Calculated properties

Crystal	Symmetry	Theory	Result
MoP$_2$	Cmc2$_1$	MACE-MPA-0 (machine-learned potential)	conventional cell volume 172.2 Å³; number of atoms in the cell 12
Cs$_2$TaSCl$_5$	I4mm	r2SCAN	conventional cell volume 567.8 Å³; number of atoms in the cell 18
Sn$_2$GeHfO$_8$	Pmmm	PBE	conventional cell volume (12 atoms) 143.6 Å³; volume per atom 11.97 Å³
NbVInC	P-3m1	PBEsol	conventional cell volume 114.3 Å³; number of atoms in the cell 8; volume per atom 14.29 Å³